{"formula": "Ba4Mn2TaSbO11F", "sg": "I41md", "case": "transition: Néel", "xc": "HSE06 fit to orders", "mean-field Néel temperature T_N from HSE06 energy mapping [K]": 212, "Curie-Weiss temperature from HSE06 energy mapping [K]": 154, "magnon bandwidth from HSE06 energy mapping [meV]": 51, "magnon speed from a fit to HSE06 energies of magnetic configurations [km s⁻¹]": 2.8}